DFT results

Crystal	Symmetry	Functional	Magnetic moment per atom [μB/atom]
cubic Li₃AlF₆	Fm-3m	r²SCAN+rVV10	0.00
cubic Bi₄Si₃O₁₂	I-43m	PBE	0.00
trigonal FeBe₅	P-3m1	r²SCAN	0.36
beta-brass (CuZn)	Pm-3m	r²SCAN+rVV10	0.00